Calculated properties

r²SCAN predicts that TlEu(CO3)2 (C2/c) has a magnitude of m$_{s}$(Eu) with SOC of 6.00 μ_B and a net spin moment μ$_{S}$ from a spin-orbit calculation of 5.98 μB per formula unit. r²SCAN+U+rVV10 predicts that HgVCl$_{2}$ (P$\bar{3}$m1) has a magnitude of m$_{s}$(V) with SOC of 2.46 μ_B. r²SCAN+U predicts that Sr₂CoReO₆ (R-3) has a magnitude of m$_{s}$(Co) with SOC of 2.59 μ_B, a magnitude of m$_{s}$(Re) with SOC of 0.38 μ_B and a net spin moment μ$_{S}$ from a spin-orbit calculation of 2.07 μB per formula unit. r²SCAN predicts that PbMnPuO6 (P-31c) has a magnitude of m$_{s}$(Mn) with SOC of 2.44 μ_B, a magnitude of m$_{s}$(Pu) with SOC of 1.95 μ_B and a net spin moment μ$_{S}$ from a spin-orbit calculation of 4.88 μB per formula unit. r²SCAN+U gives Ca$_{2}$MnPaO$_{6}$ (P2$_{1}$/c) a magnitude of m$_{s}$(Mn) with SOC of 3.34 μ_B. r²SCAN predicts that HfZrCoAs (P2$_{1}$/m) has a magnitude of m$_{s}$(Co) with SOC of 0.89 μ_B. r²SCAN+U gives NaBaUO$_{4}$ (I4mm) a magnitude of m$_{s}$(U) with SOC of 0.80 μ_B. r²SCAN+rVV10 predicts that Rb$_{2}$UNp$_{2}$Te$_{6}$ (C2/m) has a magnitude of m$_{s}$(U) with SOC of 2.18 μ_B, a magnitude of m$_{s}$(Np) with SOC of 3.63 μ_B and a net spin moment μ$_{S}$ from a spin-orbit calculation of 9.67 μB per formula unit. r²SCAN+U gives AgNpO$_{2}$(SeO$_{3}$) (P$\bar{1}$) a magnitude of m$_{s}$(Np) with SOC of 1.51 μ_B and a net spin moment μ$_{S}$ from a spin-orbit calculation of 1.89 μB per formula unit.